## orthorhombic CoGaGe2 (Cmcm)
r²SCAN results
cell volume (Z = 4): 237.9 Å³
volume per atom: 14.87 Å³